Computed values

Compound, Symmetry, Functional, Interband ε2 (0.5 eV), Interband ε2 (0.75 eV), Interband ε2 (1 eV), Interband ε2 (1.25 eV), Interband ε2 (1.5 eV), Interband ε2 (2 eV)
Mg₅Pt₆Cu, Immm, r2SCAN, 48, 23, 16, 15, 19, 17
HfRu3B, Pm-3m, r2SCAN, 41, 19, 16, 12, 8.3, 12
LaMgPdGa₂, Imm2, r2SCAN, 49, 51, 38, 23, 18, 19
CaPtZn, Cmcm, r2SCAN, 77, 50, 24, 20, 18, 9.2